Crystal	Space group	Method	Remark	Magnetic moment per formula unit [μB]
Cd2ZnSe3	Imm2	r2SCAN meta-GGA	-	0.00
Cu1 O2 Zn1	P-4m2	DFT (PBEsol)	-	0.81
CaAl5	P6/mmm	r2SCAN meta-GGA	-	0.00
Gd3 Si2	P4/mbm	rev-vdW-DF2+U	another spin order may be lower	22.45
O4 V1 W1	Cmmm	PW91	-	2.11
F6 Rh1 Sr1	R-3m	r2SCAN meta-GGA	the magnetic order is undecided	1.00
TiVO4	P212121	optB88-vdW	-	1.00
Br6 Cs2 In1 Tl1	P21/c	r2SCAN+rVV10	-	0.00
MnTe2	Fd-3m	DFT (PBE)	-	2.98
Ag2 Cd1 Hf1 Te4	P-42m	r2SCAN+rVV10	-	0.00
Gd2 Rh1 Tl8	P4/mmm	r2SCAN meta-GGA	-	0.00
F12 Mn3 Rb4 Sr1	R-3m	PBE+U	another spin order may be lower	5.0
K2 Mg1 O4 Sn1	I-4	r2SCAN meta-GGA	-	0.00
Fe2 Ta3 W1	P4/mmm	DFT (PBEsol)	another spin order may be lower	1.34
Ca16 La1 O48 Zr15	P-1	r2SCAN0	the magnetic order is undecided	1.00
B1 Dy1 O3	C2/c	r2SCAN meta-GGA	4f moments left out	0.00
Ga6 Ti1 V1	P4/mmm	r2SCAN+rVV10	the magnetic order is undecided	0.12
B1 O4 V1	Pnma	r2SCAN+rVV10	-	0.00
Hf3V2C2	I4/mmm	DFT (PBEsol)	-	0.00
B1 Pt2 Sr1	P6222	r2SCAN meta-GGA	-	0.00
Co2 Ni2 Pd1	I4/mmm	DFT (PBEsol)	another spin order may be lower	5.07
Cs1 S4 Tl2 V1	Ama2	DFT (PBE)	-	0.00
Al1 Ga1 Si2 Sr2	Pmm2	r2SCAN meta-GGA	-	0.00
Pd2OCl2	I41/amd	r2SCAN+rVV10	-	0.00
Co8 Fe2 Nb1 W1	P-4m2	r2SCAN meta-GGA	another spin order may be lower	16.33
Fe1 Mn1 Pt6	P4/mmm	DFT (PBEsol)	-	8.68
Cr1 Nb1 O6 Pb1 Sr1	F-43m	PBE+U	another spin order may be lower	3.0
Ir1 Re8 W1	Amm2	r2SCAN meta-GGA	-	0.00
NaMoF6	Fm-3m	r2SCAN meta-GGA	-	1.00
Cs2 Mn1 O12 W3	R-3m	r2SCAN meta-GGA	-	3.01
Ba4Sb2O	Cmcm	SCAN	-	0.00
Ca1 Li2 O4 Ti1	Pc	r2SCAN+U	-	0.00